| Formula | Symmetry | Method | Spin magnetic moment of Yb [μ_B] |
|---|---|---|---|
| tetragonal ytterbium orthovanadate | I4₁/amd | DFT-LDA | 0.83 |